Computed values

Task: estimate the mBJ result for trigonal K6OSe2 [P-3m1].
Answer: optical absorption threshold at 10 per micron 5.128 eV, reflectance (589 nm) 7.593 %, 589 nm refractive index 1.761, extinction coefficient at 589 nm 0.000, 193 nm refractive index 2.487 and extinction coefficient at 193 nm 1.426

Task: estimate the DFT (r2SCAN) result for quartz (O2Si) [P3221] ([11-20]–[0001] shear strain: +1.2%).
Answer: optical absorption threshold at 10 per micron 8.416 eV, reflectance (589 nm) 4.536 %, 589 nm refractive index 1.541, extinction coefficient at 589 nm 0.000, 193 nm refractive index 1.669 and extinction coefficient at 193 nm 0.000
In experiments on unstrained O2Si (quartz, P3121), the refractive index is 1.543 (single crystal, at 755 nm).

Q: What does DFT (PBEsol) give for monoclinic CdI3 [C2] ((100) in-plane biaxial strain of +0.8%)?
A: The optical absorption threshold at 10 per micron is 2.161 eV, the reflectance (589 nm) is 30.24 %, the 589 nm refractive index is 3.415, the extinction coefficient at 589 nm is 0.297, the 193 nm refractive index is 2.159 and the extinction coefficient at 193 nm is 1.210.

Q: What does DFT (r2SCAN) give for rhombohedral BaHgO2 [R-3m]?
A: The optical absorption threshold at 10 per micron is 3.529 eV, the reflectance (589 nm) is 11.69 %, the 589 nm refractive index is 2.039, the extinction coefficient at 589 nm is 0.000, the 193 nm refractive index is 2.102 and the extinction coefficient at 193 nm is 1.581.

Task: estimate the DFT-LDA result for tetragonal BLiSe2 [I-42d] (-1.5% strain along [001], no Poisson relaxation).
Answer: optical absorption threshold at 10 per micron 3.726 eV, reflectance (589 nm) 23.30 %, 589 nm refractive index 2.867, extinction coefficient at 589 nm 0.000, 193 nm refractive index 2.266 and extinction coefficient at 193 nm 2.339

Q: What does DD-r2SCANH give for Mg2PbZnTe4 [Pm]?
A: The optical absorption threshold at 10 per micron is 2.672 eV, the reflectance (589 nm) is 25.34 %, the 589 nm refractive index is 3.027, the extinction coefficient at 589 nm is 0.000, the 193 nm refractive index is 1.871 and the extinction coefficient at 193 nm is 2.152.

Task: estimate the DFT (PBEsol) result for tetragonal O5Sr2Y2 [P4/mmm] (using the Sr2Sc2O5 cell parameters).
Answer: optical absorption threshold at 10 per micron 4.526 eV, reflectance (589 nm) 13.92 %, 589 nm refractive index 2.190, extinction coefficient at 589 nm 0.000, 193 nm refractive index 2.273 and extinction coefficient at 193 nm 1.000

Task: estimate the r2SCAN+D4 result for orthorhombic ordered Mg0.5Zn0.5GaAlO4 [Imm2] ((001) in-plane biaxial strain of -1.5%).
Answer: optical absorption threshold at 10 per micron 5.532 eV, reflectance (589 nm) 8.370 %, 589 nm refractive index 1.814, extinction coefficient at 589 nm 0.000, 193 nm refractive index 2.035 and extinction coefficient at 193 nm 0.250

Task: estimate the PBE0 result for rhombohedral CaF6Si [R-3] (+2% strain along [0001], no Poisson relaxation).
Answer: optical absorption threshold at 10 per micron 11.38 eV, reflectance (589 nm) 2.067 %, 589 nm refractive index 1.336, extinction coefficient at 589 nm 0.000, 193 nm refractive index 1.375 and extinction coefficient at 193 nm 0.000

Q: What does evGW0@r2SCAN give for Sc3InO6 [R3]?
A: The optical absorption threshold at 10 per micron is 6.383 eV, the reflectance (589 nm) is 10.92 %, the 589 nm refractive index is 1.987, the extinction coefficient at 589 nm is 0.000, the 193 nm refractive index is 2.831 and the extinction coefficient at 193 nm is 0.173.

Q: What does DFT (r2SCAN) give for monoclinic Al2As3In [Cm] (ordered, space group Cm)?
A: The optical absorption threshold at 10 per micron is 2.676 eV, the reflectance (589 nm) is 31.51 %, the 589 nm refractive index is 3.548, the extinction coefficient at 589 nm is 0.192, the 193 nm refractive index is 1.343 and the extinction coefficient at 193 nm is 2.658.

Q: What does M05 give for orthorhombic MgS6Zn5 [C222] (uniaxially strained by -3% along [001])?
A: The optical absorption threshold at 10 per micron is 5.602 eV, the reflectance (589 nm) is 13.76 %, the 589 nm refractive index is 2.179, the extinction coefficient at 589 nm is 0.000, the 193 nm refractive index is 3.048 and the extinction coefficient at 193 nm is 0.692.